First-principles data

Crystal  Space group  Functional  Result
RuV2WO10  Pmn21  PET-OMat-S (machine-learned potential)  unit cell volume 468.1 Å³; number of atoms in the cell 28
MnCuCdO4  Cmcm  PBE+U  unit cell volume 361.2 Å³; number of formula units Z 4
gallium orthotantalate (GaTaO4)  I41/amd  PET-MAD-S 1.6 (machine-learned potential)  unit cell volume (Z = 4) 265.2 Å³
ordered InP0.5Sb0.5  R3m  DFT-PBEsol  unit cell volume (hexagonal axes, 12 atoms) 355.2 Å³
Ga2Li2SeSTe2  P1  DFT-HSE06  unit cell volume 204.5 Å³; number of formula units Z 1; volume per atom 25.56 Å³
W2RuIr  I4/mmm  DFT-r2SCAN  unit cell volume (Z = 2) 118.4 Å³
ZrMgNa2Se4  P2/m  DFT-PBEsol  unit cell volume 181.3 Å³; number of atoms in the cell 8
theta-aluminum(III) oxide  C2/m  MACE-MPA-0 (machine-learned potential)  unit cell volume 193.1 Å³; number of formula units Z 4